DFT results

## GaSiTe (R-3m), at 300 K
r2SCAN+rVV10 results
lattice contribution to the thermal conductivity along a within one grain of size 100 nm: 15 W/(m K)
κL along b in a single 100 nm grain: 15 W/(m K)
intragrain lattice thermal conductivity along c for a grain size of 100 nm: 0.95 W/(m K)

## tetragonal CaMnSn (P4/nmm), evaluated at temperature T = 600 K
r2SCAN meta-GGA results
lattice contribution to the thermal conductivity along a within one grain of size 100 nm: 1.9 W/(m K)
κL along b in a single 100 nm grain: 1.9 W/(m K)
intragrain lattice thermal conductivity along c for a grain size of 100 nm: 1.2 W/(m K)

## orthorhombic F3ORu (P2_12_12_1), evaluated at temperature T = 300 K
r2SCAN meta-GGA results
lattice contribution to the thermal conductivity along a within one grain of size 100 nm: 2.3 W/(m K)
κL along b in a single 100 nm grain: 4.3 W/(m K)
intragrain lattice thermal conductivity along c for a grain size of 100 nm: 2.5 W/(m K)

## orthorhombic AlCa2S5Sc (Cmc2_1), evaluated at temperature T = 300 K
r2SCAN meta-GGA results
lattice contribution to the thermal conductivity along a within one grain of size 100 nm: 3.4 W/(m K)
κL along b in a single 100 nm grain: 0.92 W/(m K)
intragrain lattice thermal conductivity along c for a grain size of 100 nm: 1.0 W/(m K)

## tetragonal Ga4MnS8Zn (P-4), evaluated at temperature T = 300 K
r2SCAN meta-GGA results
lattice contribution to the thermal conductivity along a within one grain of size 100 nm: 4.4 W/(m K)
κL along b in a single 100 nm grain: 4.4 W/(m K)
intragrain lattice thermal conductivity along c for a grain size of 100 nm: 6.1 W/(m K)

## orthorhombic AgCs2S4V (Fddd), evaluated at temperature T = 300 K
r2SCAN+rVV10 results
lattice contribution to the thermal conductivity along a within one grain of size 100 nm: 0.59 W/(m K)
κL along b in a single 100 nm grain: 0.31 W/(m K)
intragrain lattice thermal conductivity along c for a grain size of 100 nm: 0.27 W/(m K)

## orthorhombic iron cobaltite (Co2FeO4) (Imma), evaluated at temperature T = 300 K
r2SCAN+U results
lattice contribution to the thermal conductivity along a within one grain of size 100 nm: 14 W/(m K)
κL along b in a single 100 nm grain: 13 W/(m K)
intragrain lattice thermal conductivity along c for a grain size of 100 nm: 11 W/(m K)

## 2H-LiNbS2, evaluated at temperature T = 600 K
r2SCAN meta-GGA results
lattice contribution to the thermal conductivity along a within one grain of size 100 nm: 7.0 W/(m K)
κL along b in a single 100 nm grain: 7.0 W/(m K)
intragrain lattice thermal conductivity along c for a grain size of 100 nm: 1.1 W/(m K)

## monoclinic AsBaSe3 (P2_1/c), evaluated at temperature T = 300 K
r2SCAN+rVV10 results
lattice contribution to the thermal conductivity along a within one grain of size 100 nm: 0.63 W/(m K)
κL along b in a single 100 nm grain: 0.60 W/(m K)
intragrain lattice thermal conductivity along c for a grain size of 100 nm: 0.82 W/(m K)

## orthorhombic LiO8U3 (Amm2), evaluated at temperature T = 300 K
r2SCAN+U results
lattice contribution to the thermal conductivity along a within one grain of size 100 nm: 7.5 W/(m K)
κL along b in a single 100 nm grain: 2.5 W/(m K)
intragrain lattice thermal conductivity along c for a grain size of 100 nm: 2.9 W/(m K)